Simulation summary

MgAu (111) grown on AgCu₂PS₄ (010) by r²SCAN+rVV10 => smallest cross-interface atomic separation 2.40 Å, interface dipole -1.27 eV
silver chromium diselenide (AgCrSe₂) in R3m, (101̄4)-oriented surface, a half-occupied layer of Ag termination above Se by r2SCAN => average surface formation energy 0.43 J/m^2, empty surface state depth below EC 0.31 eV, tensile surface stress averaged over both faces and all in-plane directions 0.6 N/m
Cr₂MgSrO₈ in I4̄m2 by CAM-B3LYP+SOC => lowest ω_opt(Γ) (< 0 if imaginary) -152.2 cm-1
LaScTiIr2 in I-4m2, Lu substituting for Sc, 1 in 5 by r2SCAN => lattice parameter a 4.306 Å, unit-cell parameter c 11.41 Å, average distance from the impurity site to the 4 nearest atoms 2.681 Å, atomic volume change ΔΩ/Ω0 0.859 %
In₆MgLa in P4/mmm by r2SCAN => 5p orbital population per In atom (occupied states) 2.0, centre of gravity of the occupied In 5p states with respect to the Fermi energy -2.86 eV
Ca2PaH8 in Immm by r2SCAN => magnetisation μ0M 0.10 T, Fermi-level spin polarization 92 %
Ag₂Mg₅ in C2/c by r2SCAN => unscreened plasma energy of the conduction electrons 6.27 eV, smallest eigenvalue of the unscreened plasma frequency tensor 5.93 eV, lowest plasmon energy ħω_pl 9.78 eV, negative of the ratio of the real to the imaginary part of the permittivity at 633 nm 1.5, solar absorptance αs (opaque) 19 %, daylight transmittance of a 10 nm film 20 %
Pt₂MgSc₂ in P4/mbm by r2SCAN => absorption cross section per particle volume (C_abs/V) for a small sphere immersed in water, 400 to 700 nm 21 μm²/μm³, absorption cross section per particle volume (C_abs/V) for a small sphere immersed in water, 700 to 1350 nm 5.5 μm²/μm³
Fe (110)–AlF₃ (101̄0) interface by r²SCAN+rVV10 with HSE06 band edges => barrier height ΦBn 3.80 eV
Ag₂Zr₃ in I4/mmm by r2SCAN => number of interstitial electrons per formula unit 0.27
Al₄In₃P₇ in R3m, uniaxial [11̄00] strain of +1.2% by HISS => calculated lowest direct band-gap energy E_dir 2.966 eV
ZnNiPtMg in I4̄m2 by LDA (VWN) => density of states within about 0.2 eV of the Fermi energy 0.278 states/eV per atom, mean carrier speed at the Fermi energy 8.311 10⁵ m/s